First-principles data

Calculations on Ti₅CrRu₆ in Immm with r2SCAN yield a plasma energy of 3.29 eV, a √⟨v_F²⟩ of 3.92 ×10⁵ m/s, a product of resistivity and mean free path of 22.8 ×10⁻¹⁶ Ω m², a lowest Drude plasma frequency of 3.02 eV, a largest principal plasma frequency of 3.44 eV and an electrical resistivity times electron mean free path (ρ·λ) for transport along the best axis of 20.3 ×10⁻¹⁶ Ω m². Calculations on LaFeCuAl5 in Imm2 (+4.5% shear strain between [001] and [010]) with PBEsol yield an electronic density of states near the Fermi level (within about 0.2 eV) of 0.504 states/eV per atom, an elastic strain energy of 5.538 meV per atom and a shear stress σ_s of 2.308 GPa. With r2SCAN, we obtain for Ca₂NAt in R3̄m (at 300 K) an a-axis phonon thermal conductivity κ_ph of 3.9 W m⁻¹ K⁻¹, a lattice thermal conductivity along [010] of 3.9 W m⁻¹ K⁻¹ and a c-axis lattice thermal conductivity of 2.4 W m⁻¹ K⁻¹. Calculations on a Zr-on-Al substitution in glassy aluminum-hafnium-oxygen (25 at.% Al, 12.5 at.% Hf and 62.5 at.% O) with HSE06 (remark: this method missed its lab check; a learned potential made the glass) yield a SD of vertical charge transition level from E_VBM across defect sites (q: 0 → +1) of 0.32 eV and a SD of vertical charge transition level from E_VBM across defect sites (q: -1 → 0) of 0.65 eV. Calculations on Na₃CeF₈ in Pm3̄m with r2SCAN yield an average Na Bader charge of 0.91 e, an average Ce Bader charge of 2.66 e and an average F Bader charge of -0.67 e. With r2SCAN+rVV10, we obtain for Cs₂LiAcBr₆ in P2₁/c a computed minimum direct band gap of 5.17 eV and a bandgap calculated with spin–orbit coupling (SOC) of 5.08 eV. With r2SCAN, we obtain for AcMnO₃ in Pm3̄m a largest local moment of 3.39 Bohr magnetons, a volume magnetization μ_0M of 0.75 T, an absolute spin polarisation at the Fermi level of 100 % and a ferromagnetic stabilization energy relative to the lowest competing magnetic order of 31 meV per magnetic atom. Calculations on a Pt₃Sn(111) contact to 1L germanium monosulfide with r2SCAN+rVV10 (remark: the sheet didn't stay whole) yield an unrelaxed separation energy per unit area of 1.864 J/m2, an interface distance d of 2.397 Å, a work function Φ of the contact of 5.250 eV and a vacuum level with the sheet relative to that without it of -0.864 eV. With r2SCAN, we obtain for La₂Au₄InGa₃ in P4̄m2 a C11 of 137 GPa, a C12 of 59.8 GPa, a C13 of 88.7 GPa, a C33 of 124 GPa, a C44 of 39.2 GPa and a C66 of 25.4 GPa. With r2SCAN, we obtain for CuBe₂GaS₄ in I4̄2m a mean atomic volume of 16.4 A^3/atom. With r2SCAN with HSE06 band edges, we obtain for a F-on-Te substitution in La₂Ag₂O₂TeSe in P4mm (remark: further charges may be stable) an E_ZPL (electron capture, initial charge +1) of 1.20 eV, a relaxation energy for electron capture in charge state +1 of 0.52 eV, a mean phonon energy ħω for electron capture at q = +1 of 15 meV, a S (Huang–Rhys, lower bound) for e⁻ capture at q = +1 of 33.7, a classical electron capture barrier ΔE_b (initial charge +1) of 0.23 eV and an emission peak energy for radiative electron capture in charge state +1 of 0.68 eV. With r2SCAN+U, we obtain for Li₂CoF₅ in C2/c a computed minimum direct band gap of 2.55 eV.